r2SCAN+rVV10 gives AcBrClF (space group R3m) a nearest neighbours (Ac–F) of 2.51 Å, a nearest neighbours (Ac–Cl) of 3.05 Å and a nearest neighbours (Br–F) of 3.22 Å.
r²SCAN predicts that CsSbP$_{2}$O$_{8}$ (space group P$\bar{3}$) has a highest polar longitudinal frequency of 1281 cm-1.